{"compound": "trigonal AlGa2Ni2", "space_group": "P-3m1, No. 164", "method": "PBEsol", "unit cell volume [Å³]": 67.20, "number of atoms in the cell": 5}